When the (010) surface of Ru3BiSb5 (Pc) is calculated with DFT-r2SCAN, the adsorption energy of whole H2 in r2SCAN is -0.65 eV.
We ran DFT-r2SCAN on Mg2N7O2Ti7(001) (I4/mmm) and found that its adsorption energy of whole H2 in r2SCAN is -0.10 eV.